Simulation summary

## aluminium antimonide in P6_3/mmc, +2% biaxial strain parallel to (0001)
PBEsol results
lattice strain perpendicular to the (0001) planes: -2.497 %

## Sc6O in P-31m, -1.2% biaxial strain parallel to (0001)
r2SCAN results
lattice strain perpendicular to the (0001) planes: 0.652 %

## ZnAl4As4S in R3m, -2.4% biaxial strain parallel to (0001)
HSE06 results
lattice strain perpendicular to the (0001) planes: 1.279 %

## TeP2O6F2 in P-3, -0.5% biaxial strain parallel to (0001)
HSE06+D3 results
lattice strain perpendicular to the (0001) planes: 0.569 %

## PbSiP2 in P3m1, -1.5% biaxial strain in the (0001) plane
rev-vdW-DF2 results
lattice strain perpendicular to the (0001) planes: 0.409 %